Simulation summary

Nb3Si3C5 (space group Cm) by PET-OMat-S (machine-learned potential) → volume of the conventional unit cell (22 atoms) 240.0 Å³
digallium pentatelluride (space group I4/m) by PET-OMat-S (machine-learned potential) → volume of the conventional unit cell (Z = 2) 475.4 Å³